| compound | symmetry | method | conventional cell volume [Å³] | number of formula units Z |
|---|---|---|---|---|
| Ba3FeTa2O9 | P-3m1 | r2SCAN+U | 207.9 | 1 |